Computed values

We ran r2SCAN meta-GGA on NaBC4O8 (space group Cmcm) and found that its unit cell volume (56 atoms) is 648.5 Å³.